First-principles data

CoAl (space group R-3m, #166)
functional: WC
unit cell volume (hexagonal axes): 72.08 Å³
number of atoms in the cell: 6

rocksalt BaO
functional: SevenNet-l3i5 (machine-learned potential)
unit cell volume: 176.7 Å³
number of atoms in the cell: 8

Sb10Se3 (space group R-3m, #166)
functional: r²SCAN+D4
volume of the conventional unit cell (hexagonal axes, Z = 3): 1156 Å³
volume per atom: 29.64 Å³

Si2GeO6 (space group Cc, #9)
functional: DFT (r2SCAN)
conventional cell volume (Z = 4): 465.9 Å³

TaNb2W4Mo (space group R-3m)
functional: hybrid DFT (HSE06)
conventional cell volume (hexagonal axes, 24 atoms): 393.4 Å³
volume per atom: 16.39 Å³

Cr2Se3 (space group P-31c)
functional: DFT (r2SCAN)
volume of the unit cell: 408.9 Å³
number of formula units Z: 4

LiAgO2 (space group P2_1/c, #14)
functional: DFT (r2SCAN)
conventional cell volume (8 atoms): 90.00 Å³

BaFe2Se3 (space group Pnma, #62)
functional: revPBE
cell volume V (24 atoms): 640.1 Å³

Ca3TiCAs2 (space group P-6m2)
functional: DFT (r2SCAN)
cell volume (Z = 1): 161.8 Å³
volume per atom: 23.11 Å³

CuZnScSe3 (space group Cm, #8)
functional: DFT (LDA)
cell volume: 268.7 Å³
number of formula units Z: 2

ScZrIn (space group Cmcm, #63)
functional: DFT (r2SCAN)
remark: doubtful: a missing or small moment may come from starting with too little spin, or none
unit cell volume: 270.4 Å³
number of atoms in the cell: 12

Ca2PtAu (space group Fm-3m)
functional: OFR2
unit cell volume (Z = 4): 345.5 Å³